Simulation summary

Crystal	Space group	Theory	Result
C9H16B9CoP2	P-1	r2SCAN+rVV10	energy above the convex hull 188 meV per atom; E_coh per atom 4.81 eV/atom; volumetric mass density 1.59 g cm⁻³
C4H4N4O8	P-1	r2SCAN+rVV10	energy above the convex hull 828 meV per atom; E_coh per atom 4.26 eV/atom; volumetric mass density 1.95 g cm⁻³
AlO3Yb	Pnma, No. 62	r2SCAN	energy above the convex hull 23 meV per atom; E_coh per atom 6.23 eV/atom; volumetric mass density 8.27 g cm⁻³; ΔHf (incl. SOC) -3.429 eV/atom
CaRbS4Ta	P21/m, No. 11	r2SCAN+rVV10	energy above the convex hull 32 meV per atom; E_coh per atom 5.01 eV/atom; volumetric mass density 3.68 g cm⁻³; ΔHf (incl. SOC) -1.627 eV/atom
CrF5Mg	P21/c, No. 14	r2SCAN+U	energy above the convex hull 55 meV per atom; volumetric mass density 3.44 g cm⁻³
Cl6CoTlV	C2, No. 5	r2SCAN+U+rVV10	energy above the convex hull 35 meV per atom; volumetric mass density 3.69 g cm⁻³; ΔHf (incl. SOC) -1.240 eV/atom
Al12Mg16Mn	R3m, No. 160	r2SCAN	energy above the convex hull 35 meV per atom; E_coh per atom 2.55 eV/atom; volumetric mass density 2.26 g cm⁻³
AgCsHfSe3	P21/m, No. 11	r2SCAN+rVV10	energy above the convex hull 0.0 meV per atom; E_coh per atom 4.39 eV/atom; volumetric mass density 6.47 g cm⁻³; ΔHf (incl. SOC) -1.267 eV/atom
Cu3Nb2O8	P-1, No. 2	r2SCAN+U	energy above the convex hull 71 meV per atom; volumetric mass density 5.17 g cm⁻³
I8KPaRb2	P-1, No. 2	r2SCAN+rVV10	energy above the convex hull 27 meV per atom; E_coh per atom 3.11 eV/atom; volumetric mass density 4.39 g cm⁻³; ΔHf (incl. SOC) -1.350 eV/atom
K2HgGeSe4	I-42m	r2SCAN+rVV10	energy above the convex hull 0.0 meV per atom; E_coh per atom 3.02 eV/atom; volumetric mass density 5.12 g cm⁻³; ΔHf (incl. SOC) -0.839 eV/atom
C22H26F6N6O8PtS2	P-1, No. 2	r2SCAN+rVV10	energy above the convex hull 309 meV per atom; E_coh per atom 4.67 eV/atom; volumetric mass density 2.07 g cm⁻³; ΔHf (incl. SOC) -0.450 eV/atom